r2SCAN run on Mg-Sc-In-Al compound MgScInAl (Pmmm, no. 47) finished: unit cell volume = 80.66 Å³, number of atoms in the cell = 4, volume per atom = 20.16 Å³
PET-OMAD-S (machine-learned potential) run on lutetium orthovanadate (P2/c, no. 13) finished: conventional cell volume (Z = 2) = 131.3 Å³
r2SCAN+D3(BJ) run on P-gold(I) bromide finished: unit cell volume (8 atoms) = 219.9 Å³
r2SCAN run on hexagonal dicobalt germanide (P6_3/mmc, no. 194) finished: volume of the unit cell (Z = 2) = 69.00 Å³, volume per atom = 11.50 Å³
r2SCAN run on MnSn3S4 (manganese tin sulfide) (Pmn2_1, no. 31) finished: volume of the unit cell = 403.2 Å³, number of atoms in the cell = 16
PBEsol run on MgCdHgS3 (magnesium cadmium mercury sulfide) (P3m1, no. 156) finished: cell volume V = 145.4 Å³, number of formula units Z = 1
r2SCAN run on Rb2PdF5 (rubidium palladium fluoride) (P4/mmm, no. 123) finished: cell volume V = 155.7 Å³, number of formula units Z = 1
PBEsol run on SnPb3SSe2Te (Pmmm) finished: conventional cell volume (8 atoms) = 226.7 Å³
r2SCAN run on Ca-Mn-Rh compound CaMnRh (P4/nmm, no. 129) finished: cell volume = 123.1 Å³, number of formula units Z = 2
r2SCAN run on Ti2Ru2Si (titanium ruthenium silicide) (R-3m, no. 166) finished: unit cell volume (hexagonal axes, 15 atoms) = 207.0 Å³, volume per atom = 13.80 Å³
r2SCANh run on KBOC (R3m, no. 160) finished: unit cell volume (hexagonal axes) = 774.6 Å³, number of formula units Z = 3
r2SCAN+rVV10 run on TlGeIBr2 (Cm) finished: unit cell volume (Z = 2) = 360.1 Å³
HSE06 run on MgLaPdSi2 (magnesium lanthanum palladium silicide) (F222, no. 22) finished: cell volume (20 atoms) = 384.2 Å³
r2SCAN run on Y2TiN3 (P63/mmc) finished: unit-cell volume (12 atoms) = 153.2 Å³
PBEsol run on Ga7As6N (I-4m2) finished: unit cell volume (Z = 2) = 579.3 Å³, volume per atom = 20.69 Å³
r2SCAN run on IrSiSb (Pmn2_1, no. 31) finished: volume of the conventional unit cell (Z = 2) = 111.2 Å³
TPSSh run on indium(I) chloride (Cmcm, no. 63) finished: unit-cell volume = 235.4 Å³, number of formula units Z = 4, volume per atom = 29.43 Å³
r2SCAN run on InGa5PAs5 (Cm, no. 8) finished: cell volume = 557.3 Å³, number of atoms in the cell = 24
PBE+D3(BJ) run on brucite (MgH2O2) finished: unit cell volume = 39.42 Å³, number of atoms in the cell = 5
PET-OMAD-S (machine-learned potential) run on Pb2Sn2MgCdSe6 (C2, no. 5) finished: volume of the unit cell (24 atoms) = 610.7 Å³, volume per atom = 25.45 Å³
r2SCAN run on Ta2NbZn (P21/m) finished: unit cell volume = 136.8 Å³, number of formula units Z = 2
r2SCAN run on Zr-Mo compound Zr7Mo (P4/mmm, no. 123) finished: unit cell volume (Z = 1) = 174.7 Å³
HSE06 run on Y-Nb-Al compound YNbAl4 (F-43m, no. 216) finished: unit cell volume (24 atoms) = 426.6 Å³
SevenNet-0 (machine-learned potential) run on La-Fe-Ru-Co compound La3FeRu2Co6 (C2/m, no. 12) finished: unit cell volume = 434.7 Å³, number of formula units Z = 2
r2SCAN+rVV10 run on TlGeAsO6 (P321, no. 150) finished: cell volume V = 289.4 Å³, number of atoms in the cell = 27
r2SCAN run on V-Fe-Co compound VFeCo2 (Fm-3m, no. 225) finished: unit cell volume (Z = 4) = 187.0 Å³
PBE run on GaAlAsSb (R3m) finished: cell volume V (hexagonal axes) = 326.1 Å³, number of atoms in the cell = 12
r2SCAN+U run on manganese(III) oxide (Pbca, no. 61) finished: volume of the conventional unit cell = 848.8 Å³, number of formula units Z = 16
PBE run on GaAlSiO (P3m1, no. 156) finished: unit cell volume (Z = 1) = 74.26 Å³
r2SCAN run on KTlCdZrS4 (I222, no. 23) finished: conventional cell volume (16 atoms) = 413.7 Å³
RPBE run on AgAu2Sn (F-43m) finished: conventional cell volume = 327.7 Å³, number of formula units Z = 4
r2SCAN+rVV10 run on NiMnI2 (P3m1) finished: unit cell volume (Z = 1) = 102.6 Å³